[DFT (r2SCAN)] SrTaAsO6 [P312, no. 149] (remark: doubtful): harmonic mean of the directional hole effective masses = 6.113 m_0
[DFT (r2SCAN)] lutetium monosilicide [Cmcm, no. 63]: crystallographic density Dx = 8.500 g cm⁻³, average nearest-neighbor distance = 2.668 Å, a-axis lattice constant = 4.138 Å, b = 10.23 Å, length of lattice vector c = 3.748 Å, average of the 7 shortest interatomic distances from the Lu site = 2.918 Å [observed: density = 8.461 g/cm³ (X-ray), a = 4.15, c = 3.75 Å (on the paper's own axes)]
[hybrid DFT (HSE06)] Y2OH4 [R-3m]: calculated Eg^dir = 2.031 eV, harmonic mean of the directional hole effective masses = 0.136 m_0, arithmetic mean of the Voigt and Reuss shear moduli = 65.16 GPa, Hill-averaged Young's modulus = 163.2 GPa, C11 = 227.3 GPa, C12 = 92.06 GPa
[r2SCAN+rVV10 with HSE06 band edges] cubic ZrO2(111) contacted by RuB2(100) (remark: this method failed a lab check: a barrier's change between two metals on one substrate): ΦBn = 1.33 eV, ΦBp = 3.67 eV
[rVV10] AsSBr [P-1, no. 2], at a pressure of 4 GPa (remark: without LO-TO splitting): highest optical phonon frequency at Γ = 318 cm-1
[r2SCAN+rVV10 with independent particles and HSE06's gap] tetraindium triselenide [Pnnm, no. 58], gap: HSE06, wavelength: 589, thickness: 500: polarization anisotropy of the absorption onset = 0.76 eV, linear absorption coefficient at a wavelength of 589 nm = 21.80 per μm, theoretical maximum solar cell efficiency for a film 500 nm thick = 17.3 %, high-frequency dielectric constant ε∞ in the independent-particle approximation = 12.51
[DFT (r2SCAN)] CuRhGeS4 [Imma, no. 74], for T = 600 K: lattice thermal conductivity along the a axis within a single 100 nm grain = 3.0 W/(m K), intragranular κ_lat along the b axis (grain size 100 nm) = 3.3 W/(m K), lattice thermal conductivity along the c axis within a single 100 nm grain = 3.2 W/(m K)
[DFT (r2SCAN)] ordered Si0.75Ge0.25O2 [Pmmm, no. 47]: lowest zone-center optical phonon frequency (negative if imaginary) = 203.3 cm-1, average high-frequency dielectric constant = 3.420, directionally averaged long-wavelength refractive index = 1.849
[DFT (r2SCAN)] ordered CuBSe0.5S1.5 [C2, no. 5]: r.m.s. amplitude of vibration of selenium parallel to the a axis at 298 K = 0.076 Å, Se rms displacement from equilibrium along b, ⟨u_b²⟩^(1/2), at 298 K = 0.068 Å, r.m.s. amplitude of thermal vibration of Se along the c-axis at T = 298 K = 0.068 Å, r.m.s. amplitude of vibration of sulfur parallel to the a axis at 298 K = 0.070 Å, S rms displacement from equilibrium along b, ⟨u_b²⟩^(1/2), at 298 K = 0.069 Å, r.m.s. amplitude of thermal vibration of S along the c-axis at T = 298 K = 0.070 Å
[DFT (r2SCAN)] VFeCoGa [F-43m, no. 216], (001) plane strained biaxially by +1.6%, remaining dimensions unchanged (remark: doubtful): average nearest-neighbor distance = 2.497 Å, smallest first-neighbour distance of gallium = 2.497 Å, maximum first-shell bond length around gallium = 2.497 Å
[hybrid DFT (HSE06)] B2 AuMg [Pm-3m], +2.25% biaxial strain in the (001) plane, other dimensions held: lowest zone-center optical phonon frequency (negative if imaginary) = 175.2 cm-1
[r2SCAN+U] Cu2Mg2CdNiV4O16 [C2/m, no. 12]: largest local moment = 1.70 μ_B, spontaneous magnetization = 0.00 T, lowest energy among non-FM spin configurations, referenced to FM = -5.9 meV per magnetic atom
[DFT (r2SCAN)] NaMg4P3 [R-3m, no. 166]: conduction-band effective mass = 0.40 m_0
[DFT (r2SCAN)] BaCuAl2 [R3m, no. 160]: ε2^inter(0.5 eV) = 17, ε2^inter(0.75 eV) = 25, ε2^inter(1 eV) = 29, ε2^inter(1.25 eV) = 24, ε2^inter(1.5 eV) = 15, ε2^inter(2 eV) = 14
[DFT (r2SCAN)] langasite-type STGS: bulk modulus B = 106 GPa
[PET-OMat-S (machine-learned potential)] Ir2PtNi [I-4m2, no. 119], in the Ir2CoNi lattice: lowest zone-center optical phonon frequency (negative if imaginary) = 153.1 cm-1
[r2SCAN+rVV10] Ni3N(10-11)/RuAl(110) stack: ideal work of separation = 4.20 J m-2, minimum interfacial distance = 2.21 Å, ΔΦ (Ni3N relative to RuAl) = -0.31 eV
[DFT (r2SCAN)] MgZnRb2F6 [Fm-3m]: volume per atom = 13.6 Å³ per atom
[r2SCAN+U] K2NpTaO6 [Fm-3m, no. 225]: max. atomic-sphere spin moment ms = 1.84 μ_B
[r2SCAN+U shifted to the HSE06 gap] spinel MnRh2O4: long-wavelength limit of the optical refractive index n∞ = 2.47, clamped-ion dielectric permittivity ε(∞) = 6.10, real refractive index (589 nm) = 2.63, direct absorption edge (α = 1 μm⁻¹) = 2.76 eV, calculated energy difference ΔE (absorption onset minus band gap) = 0.02 eV, direct absorption edge (α = 10 μm⁻¹) = 3.04 eV
[PET-MAD-S 1.6 (machine-learned potential)] Li3VS2Se2 [Cmm2, no. 35]: ΔEf = -1.21 eV/atom
[r2SCAN+rVV10] Pd2GaTe3 [P-3m1, no. 164]: density of states at the Fermi energy = 0.31 per eV per atom
[DFT (r2SCAN)] Ba2AlIr3O12 [R-3m]: electric field gradient (EFG) Vzz at barium nuclei = -3.39 ×10²¹ V/m², electric field gradient asymmetry η at the barium nucleus = 0.44, absolute value of the nuclear quadrupole coupling constant of barium = 19.3 MHz, highest zero-field quadrupole resonance frequency of the Ba nuclei = 9.97 MHz, electric field gradient (EFG) Vzz at aluminum nuclei = -0.08 ×10²¹ V/m²
[HSE06+D3] NbSe2Br2 [C2/m, no. 12], 2D slab, 1-layer-thick film: cleaving energy = 0.19 J m-2